Computed values

[DFT-r2SCAN] Ba2NiPdNH (Pmmm): cell volume = 115.7 Å³, number of formula units Z = 1
[PET-MAD-S 1.6+D3(BJ) (machine-learned potential)] NaClF2 (P6_3/mmc, #194): cell volume (8 atoms) = 132.7 Å³
[DFT-r2SCAN] Ta2Nb2ZrMoN6 (P-6): cell volume = 139.2 Å³, number of atoms in the cell = 12, volume per atom = 11.60 Å³
[DFT-PBEsol] Cs5RbF6 (P-3m1): cell volume (12 atoms) = 307.7 Å³